Computed values

[GGA-PBEsol] LiI in Fm-3m, (001) biaxial strain, ε = -1.5%: lowest ω_opt(Γ) (< 0 if imaginary) = 137.5 1/cm
[PET-MAD-S 1.6 (machine-learned potential)] HfMo3N4 in P-6m2: lowest ω_opt(Γ) (< 0 if imaginary) = 96.22 1/cm